Crystal  Functional  Formation enthalpy [eV atom⁻¹]
C36 Laves phase TiCr2  r2SCAN  0.09